At the Boltzmann equation in r2SCAN+rVV10 level, Al2S4Te (#87) (temperature: 300) shows a r²SCAN+rVV10 κ_l,avg at room temperature of 7.5 W/m·K, a smallest eigenvalue of the κ_L tensor at room temperature (r2SCAN-BTE) of 6.44 W/m·K, a ratio of maximum to minimum directional lattice thermal conductivity at room temperature from the Boltzmann transport equation with the r2SCAN functional of 1.49, a mean relative phonon linewidth at room temperature (BTE, r2SCAN) of 1.51 % and a relative coherence contribution to the lattice thermal conductivity at room temperature (BTE, r2SCAN) of 1.69 %.

According to r2SCAN with HSE06 band edges, N on Ge's site in Ca2Ge (Pnma) (in the growth that favours it most) has a formation energy with the Fermi level at midgap of 1.23 eV.

According to r2SCAN+U, cubic perovskite O3RbU has a magnetization M of 0.00 Bohr magnetons per atom.

According to DD-RSH-CAM, a Mo interstitial (Mo_i) in baddeleyite-type hafnium(IV) oxide (remark: further charges may be stable) has a (5+/6+) charge transition level above the VBM of 0.85 eV, a (5+/6+) charge transition level below the CBM of 6.02 eV, a (4+/5+) charge transition level above the VBM of 1.76 eV, a (4+/5+) charge transition level below the CBM of 5.11 eV, a (3+/4+) charge transition level above the VBM of 2.64 eV and a (3+/4+) charge transition level below the CBM of 4.23 eV.

At the PBEsol level, NaTi2BiO6 (R3) shows an average volume per atom of 11.6 Å³ per atom.

According to r²SCAN, a Zr atom occupying an Y lattice site (ZrY) (17-fold site) in Ag3Ga8Y3 (#12) (1 in 6) has an electronic DOS in a window of about ±0.4 eV centered on the Fermi energy of 0.309 states/eV per atom.

According to PBEsol+DMFT, InNi2Y2 (#71) has a maximum PM-phase persistent d-shell moment of 0.065 μ_B, a highest instantaneous on-site magnetic moment of the d electrons of 1.006 μ_B and a m*/m_band of 1.208.

At the r2SCAN+rVV10 level, BeI4Li2 (#121) shows an electron mass m* in the basal (ab) plane of 0.53 mₑ and an electron m* (∥ c) of 0.63 mₑ.

According to r²SCAN, ordered Hf0.5Ti0.5Ag2 (#123) has an absorption cross section per unit volume of a small sphere in water from 400 to 700 nm of 18 μm²/μm³ and an absorption cross section per unit volume of a small sphere in water from 700 to 1350 nm of 4.8 μm²/μm³.

According to r2SCAN+rVV10, a two-dimensional (2D) nanosheet of ordered W0.5Mo0.5Te2 (#35) (3 layers) has a cleaving energy of 0.34 J/m².

At the r2SCAN+rVV10 with HSE06 band edges level, a wurtz-stannite Cu2HgSiS4(010)/monoclinic As2Te3(001) junction shows a hole barrier from the film into the substrate of -0.92 eV and an electron barrier from the substrate into the film of 0.05 eV.

According to PBEsol, CoRh5 (#164) (-0.5% biaxial strain in the (0001) plane) has a magnetization M of 0.31 Bohr magnetons per atom.